At the DFT (PBEsol) level, Hf4AlPb (space group #97) (remark: doubtful) shows an E_mix (ref. Hf2Pb and Hf2Al, both I4/mcm) of -22.30 meV per atom.